InN, +2.25% [1-100]/[11-20] shear strain | GFN1-xTB (tight binding) | strain energy per atom: 0.847 meV per atom | shear stress component: 0.695 GPa